Calculations on a (201)-oriented surface of Fe3B2 [P4/mbm] (outermost layer B, subsurface Fe) with r2SCAN meta-GGA yield a surface energy of 2.51 J/m². Calculations on the (001) surface of Ag2GaAlTe4 [I-42m] with r2SCAN meta-GGA (remark: may be polar) yield a surface energy of 0.80 J/m². Calculations on a (001)-oriented surface of CuZn2(AsO4)2 [P-1] (outermost layer O, subsurface O and Zn) with r2SCAN meta-GGA yield a surface energy of 0.38 J/m². With r2SCAN+rVV10, we obtain for a (103)-oriented surface of AgHgCdInS4 [I-4] a surface energy of 0.59 J/m². With r2SCAN meta-GGA, we obtain for a (111)-oriented surface of ZrTi2Ni [Cmcm] (no spin) a surface energy of 2.18 J/m². Calculations on a (010)-oriented surface of barium dititanate (BaTi2O5) [C2/m] (outermost layer BaTi2O5, subsurface BaTi2O5) with r2SCAN meta-GGA yield a surface energy of 0.87 J/m². With DFT (PBEsol), we obtain for a (10-10)-oriented surface of Pd6Ge2As [P-62m] (17.8 Å film) a surface energy of 1.51 J/m². With r2SCAN meta-GGA, we obtain for the (100) surface of Ti2Pd2In [P4/mbm] a surface energy of 1.69 J/m². With r2SCAN meta-GGA, we obtain for a (10-10)-oriented surface of PbSnSSe [R-3m] (4.8 Å film) (remark: doubtful: a label or description may not fit the structure that was computed) a surface energy of 0.21 J/m². With r2SCAN meta-GGA, we obtain for a (12-32)-oriented surface of Ca2Ag12Ga5 [R-3m] a surface energy of 0.91 J/m². Calculations on a (111)-oriented surface of body-centered cubic sodium (19.3 Å film) with HSE06 hybrid DFT (remark: doubtful: it includes the strain energy of another functional's geometry) yield a surface energy of 0.29 J/m². As measured, Na (Im-3m) has a mean surface energy of 0.28 J/m². Calculations on a (310)-oriented surface of Rb2Sn2O3 [I213] with r2SCAN meta-GGA (remark: may be polar) yield a surface energy of 0.55 J/m². Calculations on a (100)-oriented surface of Sr3Ga2O6 [P21/c] with r2SCAN meta-GGA yield a surface energy of 0.56 J/m². With DFT (PBEsol), we obtain for a (110)-oriented surface of MoNiCu2 [P4mm] (7.3 Å film) a surface energy of 2.40 J/m². With r2SCAN+rVV10, we obtain for the (331) surface of Zr3Ag [Pm-3m] a surface energy of 1.93 J/m². With r2SCAN+rVV10, we obtain for the (001) surface of Cd2TeSe [P-4m2] a surface energy of 0.50 J/m². With r2SCAN meta-GGA, we obtain for a (111)-oriented surface of L21 Ni2VAl (no spin) a surface energy of 2.31 J/m². With r2SCAN meta-GGA, we obtain for a (12-32)-oriented surface of HfZr3O [R-3] a surface energy of 1.98 J/m². With r2SCAN meta-GGA, we obtain for the (21-30) surface of RhBO3 [P63/m] (remark: may be polar) a surface energy of 1.41 J/m². Calculations on a (111)-oriented surface of Pd2Te [Cmc21] with r2SCAN meta-GGA yield a surface energy of 0.43 J/m². Calculations on a (101)-oriented surface of MgHgSi2P4 [I-4] with r2SCAN+rVV10 (remark: may be polar) yield a surface energy of 1.10 J/m². With r2SCAN meta-GGA, we obtain for the (111) surface of NbRhSn [F-43m] (remark: may be polar) a surface energy of 2.00 J/m². With r2SCAN meta-GGA, we obtain for the (0001) surface of LaCuSi [P63/mmc] a surface energy of 1.40 J/m². With r2SCAN meta-GGA, we obtain for a (110)-oriented surface of Y6Bi17NbO36 [P1] (remark: perhaps lowered by a distortion) a surface energy of 0.53 J/m².